Within DFT-r2SCAN, diamond(111) with a VNi$_{3}$ overlayer is found to have an interfacial energy per unit area (γ$_{int}$) of 3.30 J/m².
Within DFT-r2SCAN, Si(100) with an Er$_{3}$Si$_{5}$ overlayer, with segregated W is found to have an interfacial energy per unit area (γ$_{int}$) of 1.04 J/m².
Within DFT-r2SCAN, AlN(10$\bar{1}$0) with a PtSi overlayer is found to have an interfacial energy per unit area (γ$_{int}$) of 1.74 J/m².
Within DFT-r2SCAN, Si(100) with a BaSi overlayer, with segregated Pd is found to have an interfacial energy per unit area (γ$_{int}$) of 0.16 J/m².